Calculated properties

orthorhombic Mg2AsN3 (Cmc21) was studied in HSE06, where its calculated energy gap equals 4.10 eV.
tetragonal MgRuTaO6 (P42nm) was studied in HSE06, where its calculated energy gap equals 2.38 eV.
Within DD-r2SCANH with spin-orbit coupling, tetragonal CuZn2GaS4 (I-42m) is found to have a calculated energy gap of 2.97 eV.
Within HISS, orthorhombic Rb2P2SO5 (Imm2) (fixed Cs2P2SO5 cell) is found to have a calculated energy gap of 6.12 eV.
monoclinic AgInGeSe2S2 (C2) was studied in HSE06, where its calculated energy gap equals 2.30 eV.
monoclinic Cs2BaSn2Te4 (C2/m) was studied in MS1, where its calculated energy gap equals 0.78 eV.
monoclinic CaRuSiSe5 (Pc) was studied in r2SCAN, where its calculated energy gap equals 0.00 eV.
rhombohedral ScZrPt2Sn2 (R3m) was studied in r2SCAN, where its calculated energy gap equals 0.00 eV.
Within HSE06, triclinic Nd24C2O35 (P-1) (remark: 4f levels left out) is found to have a calculated energy gap of 4.58 eV.
Si2N2O (Cmc21) (-0.5% uniaxial strain along [001]) was studied in PBEsol, where its calculated energy gap equals 4.97 eV.
tetragonal lithium tetrabromoaluminate (I-4) was studied in r2SCAN+rVV10, where its calculated energy gap equals 5.08 eV.
Within vdW-DF3-opt1, tetragonal La2AgPtGa4Al8 (I4/mmm) is found to have a calculated energy gap of 0.00 eV.
CsErMnCl6 (P312) was studied in HSE06 (remark: 4f levels left out), where its calculated energy gap equals 5.52 eV.
Within r2SCAN+rVV10, orthorhombic TlGaO2 (P212121) is found to have a calculated energy gap of 3.05 eV.
orthorhombic SrYAuSe3 (Cmcm) was studied in HSE06, where its calculated energy gap equals 2.02 eV.
Within HSE06, orthorhombic C3H8ON2 (P21212) is found to have a calculated energy gap of 6.22 eV.
CsAgLaCl5 (C2/c) was studied in HSE06, where its calculated energy gap equals 4.88 eV.
Within r2SCAN+rVV10, C18H18O6Zn (C2) is found to have a calculated energy gap of 2.93 eV.
Within DD-r2SCANH with spin-orbit coupling, rhombohedral PbMg(CO3)2 (R-3) is found to have a calculated energy gap of 6.75 eV.
rhombohedral La7YGa8O24 (R32) was studied in HSE06, where its calculated energy gap equals 5.53 eV.
Within PBEsol+SOC, trigonal Ca3SrNb2O9 (P-3m1) is found to have a calculated energy gap of 2.98 eV.
Within HSE06, tetragonal Y2MgAl (P4/mmm) (fixed Y2ZnAl cell) is found to have a calculated energy gap of 0.00 eV.
Within MS2, Ti2VNi3 (R-3m) (+2% uniaxial strain along [1-100]) is found to have a calculated energy gap of 0.00 eV.
Ga4CO4 (I-4) (+1.5% uniaxial strain along [110], other dimensions held) was studied in r2SCAN, where its calculated energy gap equals 2.51 eV.